Simulation summary

- lanthanum molybdenum carbide La2Mo2C3 (C2/m, #12): BEEF-vdW cell volume (Z = 2) 232.5 Å³
- chromium thorium nitride CrThN2 (P4/mmm, #123): r2SCAN cell volume 52.64 Å³, number of formula units Z 1
- strontium tungsten oxide SrWO4 (P2/c, #13): PBEsol cell volume (12 atoms) 165.1 Å³
- cesium scandium vanadium sulfide Cs7Sc4VS12 (P3m1, #156): HSE06 cell volume (Z = 1) 705.6 Å³
- Au2AgCoIn2 intermetallic (C2, #5): MACE-MPA-0 (machine-learned potential) (remark: not the ground state) cell volume (12 atoms) 228.4 Å³, volume per atom 19.04 Å³
- silver chromium fluoride AgCrF3 (C2/c, #15): r2SCAN+U cell volume 264.8 Å³, number of formula units Z 4
- In3SbTe2 (C2/c): PBEsol cell volume 683.5 Å³, number of atoms in the cell 24
- sodium indium sulfide NaInS2 (R-3m, #166): HSE06 cell volume (hexagonal axes, 12 atoms) 251.8 Å³, volume per atom 20.98 Å³
- B2 CoGa: r2SCAN cell volume (Z = 1) 23.30 Å³
- cesium potassium hafnium selenide Cs2K2HfSe4 (C222, #21): LDA cell volume (Z = 2) 767.7 Å³, volume per atom 42.65 Å³
- Mn3Ir intermetallic (P63/mmc, #194): r2SCAN+rVV10 cell volume 90.43 Å³, number of formula units Z 2
- PtAl3 intermetallic (P4/mmm, #123): PBEsol cell volume 61.20 Å³, number of formula units Z 1
- Sc5Al3N8 (C2/m): PBEsol cell volume (32 atoms) 325.0 Å³
- CoNi6Cu5 intermetallic (Immm, #71): PBEsol cell volume (24 atoms) 257.8 Å³, volume per atom 10.74 Å³
- Zr2MoO4(PO4)2 (Pbcn, #60): r2SCAN cell volume 1074 Å³, number of formula units Z 4
- FeCo8Se6S2 (I4/mmm, #139): PET-OMat-S (machine-learned potential) cell volume (34 atoms) 530.3 Å³, volume per atom 15.60 Å³
- WMoCuAl5 intermetallic (P4/mmm, #123): SevenNet-0 (machine-learned potential) cell volume 118.4 Å³, number of formula units Z 1
- Dy3IrPt2Sn3 intermetallic (P-62m, #189): r2SCAN cell volume (9 atoms) 192.0 Å³, volume per atom 21.33 Å³
- potassium bismuth sulfide KBiS2 (R-3m, #166): PBEsol cell volume (hexagonal axes, Z = 3) 324.0 Å³, volume per atom 27.00 Å³
- TeSe (C2, #5): PET-OMAD-S (machine-learned potential) cell volume 333.7 Å³, number of atoms in the cell 12
- Cd2YBiO4Br2 (Pm, #6): PBEsol cell volume (10 atoms) 210.3 Å³, volume per atom 21.03 Å³
- NaTi2CO2 (P-3m1, #164): r2SCAN+rVV10 cell volume 61.68 Å³, number of atoms in the cell 6
- cobalt nitride Co2N (P-31m, #162): MACE-MPA-0 (machine-learned potential) cell volume (Z = 3) 80.62 Å³
- potassium samarium bromide K3SmBr6 (R3, #146): r2SCAN+rVV10 cell volume (hexagonal axes, 30 atoms) 1128 Å³